Simulation summary

With r2SCAN+rVV10, we obtain for Al(100) [Fm3̄m] on top of TaN(112̄0) [P6̄2m] a shortest distance across of 1.91 Å. Calculations on Mn4Rh8Ga3Ge [R-3m] with DFT-r2SCAN yield a states at the Fermi level per eV per atom of its element (Mn 3d) of 0.30, a states at the Fermi level per eV per atom of its element (Rh 4d) of 0.23, a states at the Fermi level per eV per atom of its element (Ga 4s) of 0.017, a states at the Fermi level per eV per atom of its element (Ga 4p) of 0.11, a states at the Fermi level per eV per atom of its element (Ge 4s) of 0.016 and a states at the Fermi level per eV per atom of its element (Ge 4p) of 0.11. Calculations on Ga₃AlN₂As₂ [Cm, #8] with DFT (LDA) yield a formation energy of -0.35 eV/atom. Calculations on SrCuAs(112̄0) [P6₃/mmc] on top of Rb₂HgO₂(110) [I4/mmm], coincidence cell 2 with r2SCAN+rVV10 yield a work of separation of 0.695 J/m², a shortest distance across of 2.03 Å and an interface dipole of 1.43 eV. With DFT-HSE06, we obtain for O-site F (FO) in LiBO₂ [I4̄2d, #122] a transition level above valence band (+1/-1) of 6.66 eV and a transition level below conduction band (+1/-1) of 2.55 eV. Calculations on Cs₂RbIrO₆ [Fm3̄m, #225] with DFT (LDA) yield a formation energy of -1.44 eV/atom. Calculations on free holes in 2H-WTe₂ with r2SCAN + SOC (remark: The undoped crystal's own electrons and holes change the coefficient by 10 μV/K or more up to 10¹⁹ per cm³ at 900 K, and the second set's often at heavier doping and lower temperature too. Those values hang on the gap, and on giving electrons and holes the same relaxation time. r2SCAN usually makes a gap too narrow. HSE06 gives these bands a gap of 0.98 eV) yield a Seebeck coefficient at 900 K (doping 1e+18 per cm³) of 42 μV/K, a Seebeck coefficient at 900 K (doping 1e+19 per cm³) of 405 μV/K, a Seebeck coefficient at 900 K (doping 1e+20 per cm³) of 259 μV/K and a Seebeck coefficient at 900 K (doping 1e+21 per cm³) of 105 μV/K. Calculations on Na3LiPt2O6 [C2/m] with r2SCAN shifted to the HSE06 gap yield a refractive index at long wavelengths of 2.17, an electronic permittivity of 4.70, a refractive index at 589 nm of 2.25, a birefringence at long wavelengths of 0.226, a birefringence at 589 nm of 0.260 and a Abbe number of 19. Measurements on Th (Fm-3m) find a resistivity of 15.4 μΩ cm (fcc, 298 K). With PBEsol + SOC, we obtain for alpha-Th a resistivity at 300 K of 11.0 μΩ cm. With PET-MAD-S 1.6 (machine-learned potential), we obtain for Sc₂InAl₃N₆ [P3m1, #156] an elastic constant C44 of 141.5 GPa, a Poisson's ratio (Hill average) of 0.224, a longitudinal speed of sound in a polycrystal of 9.156 km/s, a transverse speed of sound in a polycrystal of 5.462 km/s and an elastic Debye temperature of 836.1 K. With r2SCAN with HSE06 band edges, we obtain for Ti₂Pd on Si(110) (remark: this method failed its lab check) an electron barrier of 0.37 eV and a hole barrier of 0.75 eV. With HSE06 + SOC, we obtain for free holes in E-phase TiNiSi a Seebeck coefficient at 300 K (doping 1e+18 per cm³) of -17 μV/K, a Seebeck coefficient at 300 K (doping 1e+19 per cm³) of -16 μV/K, a Seebeck coefficient at 300 K (doping 1e+20 per cm³) of -5 μV/K and a Seebeck coefficient at 300 K (doping 1e+21 per cm³) of 52 μV/K. With DFT-r2SCAN, we obtain for Ho₂UN₄ [Pbam, #55] an electron mass (along c) of 2.3 m_e, an electron mass (along a) of 2.5 m_e and an electron mass (along b) of 9.3 m_e. With DFT (LDA), we obtain for Rh3Zn2Sb [P-3m1] a formation energy of -0.43 eV/atom. Calculations on EuAu5Ga [I-4m2] with DFT-r2SCAN yield a plasma frequency of 3.98 eV, a rms Fermi velocity of 5.56 ×10⁵ m/s, a resistivity times mean free path of 19.3 ×10⁻¹⁶ Ω m², a lowest plasma frequency of 3.92 eV, a highest plasma frequency of 4.01 eV and a resistivity times mean free path along best axis of 18.7 ×10⁻¹⁶ Ω m². With r2SCAN+rVV10, we obtain for Er₁₁Ga₂Si₁₀ [Immm, #71] a formation energy of -0.89 eV/atom. With DFT-r2SCAN, we obtain for Ca₄SbAsO [I4mm, #107] (remark: signs depend on the cell's orientation) a Pockels coefficient (r13) of 1.55 pm/V, a Pockels coefficient (r51) of 0.33 pm/V and a Pockels coefficient (r33) of -0.27 pm/V. Calculations on ScZr₂ZnO [P4/mmm, #123] with DFT-r2SCAN yield a shear modulus of 35.5 GPa, a Young's modulus of 97.7 GPa, a Poisson ratio of 0.38, a density of 6.08 g/cm³, a hydrostatic bulk modulus of 131 GPa and a universal anisotropy index of 4.7. Calculations on LiYPdGe [F-43m] with DFT-r2SCAN yield an energy above hull of 55 meV/atom, a cohesive energy of 4.19 eV/atom and a density of 6.66 g/cm³. Calculations on ZrTa₂Si₂ [P4/mbm, #127] with DFT-HSE06 yield a density of states within about 0.2 eV of the Fermi level of 0.170 states/eV per atom, a shear modulus (Hill average) of 132.1 GPa, a Young's modulus (Hill average) of 324.3 GPa, an elastic constant C11 of 395.8 GPa, an elastic constant C12 of 89.91 GPa and an elastic constant C13 of 120.7 GPa. Calculations on the (101̄) facet of Ni₈BeGe₃ [Pm, #6] (without spin polarization) with DFT-r2SCAN yield a surface energy of 1.87 J/m2. With SevenNet-0+D3(BJ) (machine-learned potential), we obtain for Ba₂TiOS₃ [Immm, #71] (remark: without LO-TO splitting) a highest zone-center phonon of 326 cm-1. Calculations on Mg₁₄CrZn [Amm2, #38] with DFT-r2SCAN yield a nearest neighbours (Mg–Cr) of 3.00 Å, a nearest neighbours (Mg–Zn) of 3.00 Å and a nearest neighbours (Mg–Mg) of 3.05 Å. Calculations on Na₂HfCl₆ [R3̄, #148] with r2SCAN+rVV10 yield a highest phonon frequency of 325 cm-1, a mean phonon frequency of 164 cm-1, a Debye temperature of the mean phonon frequency of 315 K, a widest phonon gap of 39 cm-1, a zero point energy of 30.6 meV/atom and an isochoric specific heat at 298 K of 0.482 J/(g K).